DFT results

* NpNaCsTe3 (P21/m): r²SCAN+rVV10 NN Na–Te separation 2.99 angstrom, NN Np–Te separation 3.01 angstrom, NN Cs–Te separation 3.81 angstrom
* Li2Ge3Br8 (C2/m): r²SCAN+rVV10 NN Li–Br separation 2.66 angstrom, NN Ge–Br separation 2.70 angstrom
* InY3Se6 (Cmc21): r²SCAN+rVV10 NN In–Se separation 2.55 angstrom, NN Y–Se separation 2.80 angstrom
* CrSe2 (P-3m1): r²SCAN+rVV10 NN Cr–Se separation 2.49 angstrom
* Pt3Er5 (P63/mcm): r2SCAN NN Er–Pt separation 2.88 angstrom
* Al3Ho (R-3m): r2SCAN nearest-neighbour Al–Al distance 2.71 angstrom, NN Ho–Al separation 3.00 angstrom
* Cr2LiK3O8 (P-3m1): r2SCAN NN Cr–O separation 1.62 angstrom, NN Li–O separation 2.20 angstrom, NN K–O separation 2.60 angstrom
* Ga3PdZr2 (P63/mmc): r2SCAN nearest-neighbour Ga–Ga distance 2.59 angstrom, NN Pd–Ga separation 2.61 angstrom, nearest-neighbour Zr–Zr distance 2.99 angstrom